Simulation summary

hexagonal hafnium palladium silicide HfPd2Si (space group P63/mmc) by r2SCAN meta-GGA => density of electronic states g(E) within roughly 0.2 eV on either side of the Fermi level 0.626 states/eV per atom
tetragonal intermetallic BaAg2Sn2 (space group I4/mmm), single copper impurity atom by r2SCAN meta-GGA (remark: it replaces Ag; with a chemical potential of -0.04 eV for the replaced atom) => dissolution energy from the elemental solute 0.21 eV
monoclinic intermetallic TaPdAu4 (space group C2/m) by r2SCAN meta-GGA => reflectance at a wavelength of 450 nm 53 %, reflectance at a wavelength of 550 nm 48 %, reflectance at a wavelength of 633 nm 52 %, reflectance at a wavelength of 650 nm 53 %
monoclinic cesium lithium lead sulfide CsLiPbS2 (space group C2/m) by r2SCAN+rVV10 shifted to the HSE06 gap => static refractive index n(0) 2.21, ion-clamped dielectric constant 4.87, real refractive index (589 nm) 2.36, long-wavelength birefringence 0.042, birefringence (λ = 589 nm) 0.077, direct optical absorption onset E_onset at 1 μm⁻¹ 2.69 eV